- CrCuMnSe$_{4}$ [Imma]: r2SCAN mean Bader atomic volume of copper 15.0 Å^3, mean Bader atomic volume of manganese 10.7 Å^3, mean Bader atomic volume of chromium 10.5 Å^3, mean Bader atomic volume of selenium 26.1 Å^3